Calculations on Cs2Ta3Ru2MoTe6 (Pm) with r²SCAN yield a Drude plasma frequency for E ∥ a of 0.42 eV, a plasma frequency along the b axis of 1.49 eV, an unscreened plasma frequency along c of 0.28 eV and a plasma energy ratio ħω_p(highest)/ħω_p(middle) from the r2SCAN meta-GGA of 3.5.
With r2SCAN+rVV10, we obtain for Mg2ZrSn (P4/nmm) a Drude plasma frequency for E ∥ a of 3.70 eV, a plasma frequency along the b axis of 3.70 eV, an unscreened plasma frequency along c of 4.65 eV and a largest principal value of the plasma frequency tensor of 4.65 eV.